DFT results

crystal & symmetry & case & method & maximum PF/τ at 300 K [×10¹⁰ W/(m K² s)] & maximum PF/τ at 600 K [×10¹⁰ W/(m K² s)] & maximum PF/τ at 900 K [×10¹⁰ W/(m K² s)] \\
\hline
MgHgTe2 & P-4m2 & electrons & HSE06+SOC & 2.4 & 8.6 & 18 \\